| crystal | space group | functional | remark | result |
|---|---|---|---|---|
| Sc3NiC4 | Immm | LDA | - | cell volume V 169.1 Å³; number of formula units Z 2; volume per atom 10.57 Å³ |
| CaZnIn | C2/m | WC | - | cell volume V (Z = 4) 274.9 Å³ |
| Mn3GeTe4 | I-42m | HSE06 | not the ground state | cell volume V 544.6 Å³; number of formula units Z 2 |
| Sn2Pb4C3Ge3 | P3m1 | rev-vdW-DF2 | - | cell volume V (12 atoms) 283.3 Å³; volume per atom 23.61 Å³ |
| CsSrTaS4 | P21/m | r2SCAN+rVV10 | - | cell volume V 433.9 Å³; number of atoms in the cell 14 |
| Ni4HgB4 | Pmmn | r2SCAN | - | cell volume V 170.6 Å³; number of atoms in the cell 18 |
| La2ScAlO6 | P-6m2 | AM05 | - | cell volume V (10 atoms) 142.6 Å³; volume per atom 14.26 Å³ |
| CdZnSe2 | R-3m | PET-MAD-S 1.6 (machine-learned potential) | - | cell volume V (hexagonal axes) 249.7 Å³; number of formula units Z 3 |
| Na2CdZrO4 | I-4 | MACE-MPA-0 (machine-learned potential) | - | cell volume V 268.1 Å³; number of atoms in the cell 16 |
| Hg7Te6I2 | Imm2 | r2SCAN | - | cell volume V 1106 Å³; number of formula units Z 2 |
| Al | I-43d | optB88-vdW | - | cell volume V (12 atoms) 220.9 Å³ |
| BiPd2Te3 | P21 | r2SCAN | - | cell volume V (12 atoms) 300.4 Å³ |
| BiCuOSe | P4/nmm | revTPSS | - | cell volume V (8 atoms) 135.8 Å³ |
| NaPt2Cd3 | P6/mmm | r2SCAN | - | cell volume V 128.9 Å³; number of formula units Z 1 |
| TiVInC | P63mc | HSE06 | - | cell volume V 111.6 Å³; number of atoms in the cell 8 |
| HfS2 | Pnma | optB88-vdW | - | cell volume V 213.7 Å³; number of formula units Z 4 |